{"compound": "vertical HfS2/PtSTe heterostructure of monolayers", "method": "r²SCAN+rVV10 with HSE06 band edges", "remark": "unreliable, as it has next to no gap; this method failed a lab check: barrier for holes", "hole barrier from the lower sheet into the upper [eV]": 1.74}
{"compound": "vertical SiH/HfNCl heterostructure of monolayers", "method": "r²SCAN+rVV10 with HSE06 band edges", "remark": "this method failed a lab check: barrier for holes", "hole barrier from the lower sheet into the upper [eV]": -1.91}
{"compound": "MoSe2 on antimonene", "method": "r²SCAN+rVV10 with HSE06 band edges", "remark": "this method failed a lab check: barrier for holes", "hole barrier from the lower sheet into the upper [eV]": 0.685}
{"compound": "CdCl2 on Bi2Te3", "method": "r²SCAN+rVV10 with HSE06 band edges", "remark": "this method failed a lab check: barrier for holes", "hole barrier from the lower sheet into the upper [eV]": 3.32}
{"compound": "vertical PtSSe/HgI2 heterostructure of monolayers", "method": "r²SCAN+rVV10 with HSE06 band edges", "remark": "this method failed a lab check: barrier for holes", "hole barrier from the lower sheet into the upper [eV]": -0.443}
{"compound": "vertical SnSe2/BiBrTe heterostructure of monolayers", "method": "r²SCAN+rVV10 with HSE06 band edges", "remark": "this method failed a lab check: barrier for holes", "hole barrier from the lower sheet into the upper [eV]": 0.538}
{"compound": "vertical HfSe2/WSe2 heterostructure of monolayers", "method": "r²SCAN+rVV10 with HSE06 band edges", "remark": "this method failed a lab check: barrier for holes", "hole barrier from the lower sheet into the upper [eV]": 0.630}
{"compound": "vertical GaGeTe/BiI3 heterostructure of monolayers", "method": "r²SCAN+rVV10 with HSE06 band edges", "remark": "this method failed a lab check: barrier for holes", "hole barrier from the lower sheet into the upper [eV]": -1.491}